Simulation summary

According to r²SCAN with HSE06's shift, amorphous 61.3Nb2O5·38.7HfO2 (remark: a learned potential made the glass) has a computed Tauc gap of 4.284 eV and a refractive index at 633 nm of 2.107.
At the r²SCAN with HSE06's shift level, a-Si0.94Ca0.06O0.277N1.109 (remark: a learned potential made the glass) shows a computed Tauc gap of 4.657 eV and a refractive index at 633 nm of 1.949.
At the r²SCAN with HSE06's shift level, amorphous Si64Zn14Ca11P11 oxide (remark: a learned potential made the glass) shows a computed Tauc gap of 5.801 eV and a refractive index at 633 nm of 1.548.
According to r²SCAN with HSE06's shift, amorphous Ta57Hf29Al14 oxide (remark: a learned potential made the glass) has a computed Tauc gap of 4.804 eV and a refractive index at 633 nm of 2.053.
According to r²SCAN with HSE06's shift, amorphous 71HfO2·23.2Y2O3·5.8Al2O3 (remark: a learned potential made the glass) has a computed Tauc gap of 5.48 eV and a refractive index at 633 nm of 2.025.
At the r²SCAN with HSE06's shift level, amorphous Ta76Hf24 oxide (remark: a learned potential made the glass) shows a computed Tauc gap of 4.769 eV and a refractive index at 633 nm of 2.102.
At the r²SCAN with HSE06's shift level, a-Ge14Te16Se23S47 (remark: a learned potential made the glass; this method failed a lab check: Tauc gap, between like materials) shows a computed Tauc gap of 1.384 eV.
According to r²SCAN with HSE06's shift, amorphous Hf67Si27Al6 oxide (remark: a learned potential made the glass) has a computed Tauc gap of 5.684 eV and a refractive index at 633 nm of 1.929.